{"formula": "YCo4Sn2Ge4", "sg": "#121", "xc": "r²SCAN", "E_above_hull [meV/atom]": 65, "energy of cohesion [eV/atom]": 4.32, "density of states at the Fermi level [per eV per atom]": 0.36, "bare electronic specific heat coefficient γ [mJ/(mol K²)]": 9.2, "D_calc [g/cm³]": 7.92, "E_form (SOC) [eV/atom]": -0.226}
{"formula": "NiPt2", "sg": "P21/c", "xc": "r²SCAN", "E_above_hull [meV/atom]": 39, "energy of cohesion [eV/atom]": 5.42, "density of states at the Fermi level [per eV per atom]": 0.85, "bare electronic specific heat coefficient γ [mJ/(mol K²)]": 6.00, "D_calc [g/cm³]": 17.7, "E_form (SOC) [eV/atom]": -0.074}
{"formula": "Ba6Pt3Sb", "sg": "#11", "xc": "r²SCAN", "E_above_hull [meV/atom]": 36, "energy of cohesion [eV/atom]": 4.07, "density of states at the Fermi level [per eV per atom]": 0.50, "bare electronic specific heat coefficient γ [mJ/(mol K²)]": 11.8, "D_calc [g/cm³]": 6.59, "E_form (SOC) [eV/atom]": -0.840}
{"formula": "Cu2AuAl2", "sg": "#12", "xc": "r²SCAN", "E_above_hull [meV/atom]": 72, "energy of cohesion [eV/atom]": 3.92, "density of states at the Fermi level [per eV per atom]": 0.20, "bare electronic specific heat coefficient γ [mJ/(mol K²)]": 2.35, "D_calc [g/cm³]": 9.05, "E_form (SOC) [eV/atom]": -0.258}
{"formula": "LaYRh4In2", "sg": "#187", "xc": "r²SCAN", "E_above_hull [meV/atom]": 106, "energy of cohesion [eV/atom]": 4.99, "density of states at the Fermi level [per eV per atom]": 0.52, "bare electronic specific heat coefficient γ [mJ/(mol K²)]": 9.84, "D_calc [g/cm³]": 9.02}
{"formula": "Mg3RhCu2In3", "sg": "#189", "xc": "r²SCAN", "E_above_hull [meV/atom]": 80, "energy of cohesion [eV/atom]": 3.03, "density of states at the Fermi level [per eV per atom]": 0.32, "bare electronic specific heat coefficient γ [mJ/(mol K²)]": 6.75, "D_calc [g/cm³]": 6.67}
{"formula": "Ni2Rh2AsP", "sg": "#99", "xc": "r²SCAN", "E_above_hull [meV/atom]": 3, "energy of cohesion [eV/atom]": 4.97, "density of states at the Fermi level [per eV per atom]": 0.13, "bare electronic specific heat coefficient γ [mJ/(mol K²)]": 1.86, "D_calc [g/cm³]": 9.52}
{"formula": "CeMnIrSi2", "sg": "#119", "xc": "r²SCAN", "E_above_hull [meV/atom]": 0.0, "energy of cohesion [eV/atom]": 5.64, "density of states at the Fermi level [per eV per atom]": 0.67, "bare electronic specific heat coefficient γ [mJ/(mol K²)]": 7.90, "D_calc [g/cm³]": 8.64, "E_form (SOC) [eV/atom]": -0.903}
{"formula": "MgIr2Al", "sg": "#123", "xc": "r²SCAN", "E_above_hull [meV/atom]": 20, "energy of cohesion [eV/atom]": 5.64, "density of states at the Fermi level [per eV per atom]": 0.25, "bare electronic specific heat coefficient γ [mJ/(mol K²)]": 2.36, "D_calc [g/cm³]": 13.01, "E_form (SOC) [eV/atom]": -0.721}
{"formula": "La3Bi", "sg": "#221", "xc": "r²SCAN+rVV10", "E_above_hull [meV/atom]": 66, "energy of cohesion [eV/atom]": 4.44, "density of states at the Fermi level [per eV per atom]": 1.22, "bare electronic specific heat coefficient γ [mJ/(mol K²)]": 11.48, "D_calc [g/cm³]": 8.15, "E_form (SOC) [eV/atom]": -0.609}
{"formula": "Mn2CoSb", "sg": "#44", "xc": "r²SCAN", "E_above_hull [meV/atom]": 215, "energy of cohesion [eV/atom]": 3.43, "density of states at the Fermi level [per eV per atom]": 0.57, "bare electronic specific heat coefficient γ [mJ/(mol K²)]": 5.40, "D_calc [g/cm³]": 7.96, "E_form (SOC) [eV/atom]": 0.002}
{"formula": "Co2Rh5Ir3", "sg": "C2/m", "xc": "r²SCAN", "E_above_hull [meV/atom]": 45, "energy of cohesion [eV/atom]": 5.79, "density of states at the Fermi level [per eV per atom]": 1.12, "bare electronic specific heat coefficient γ [mJ/(mol K²)]": 26.3, "D_calc [g/cm³]": 14.95, "E_form (SOC) [eV/atom]": 0.010}
{"formula": "Cu3SbS2", "sg": "#12", "xc": "r²SCAN", "E_above_hull [meV/atom]": 98, "energy of cohesion [eV/atom]": 3.50, "density of states at the Fermi level [per eV per atom]": 0.51, "bare electronic specific heat coefficient γ [mJ/(mol K²)]": 7.20, "D_calc [g/cm³]": 5.59, "E_form (SOC) [eV/atom]": -0.142}
{"formula": "ZrNi2P2", "sg": "P-3m1", "xc": "r²SCAN", "E_above_hull [meV/atom]": 9, "energy of cohesion [eV/atom]": 5.36, "density of states at the Fermi level [per eV per atom]": 0.55, "bare electronic specific heat coefficient γ [mJ/(mol K²)]": 6.50, "D_calc [g/cm³]": 6.28}
{"formula": "Sc3MgGa2", "sg": "#164", "xc": "r²SCAN", "E_above_hull [meV/atom]": 64, "energy of cohesion [eV/atom]": 3.72, "density of states at the Fermi level [per eV per atom]": 0.57, "bare electronic specific heat coefficient γ [mJ/(mol K²)]": 8.10, "D_calc [g/cm³]": 4.20}
{"formula": "AcCoOsO6", "sg": "#149", "xc": "r²SCAN+U", "E_above_hull [meV/atom]": 52, "density of states at the Fermi level [per eV per atom]": 0.05, "bare electronic specific heat coefficient γ [mJ/(mol K²)]": 1.17, "D_calc [g/cm³]": 7.94, "E_form (SOC) [eV/atom]": -1.976}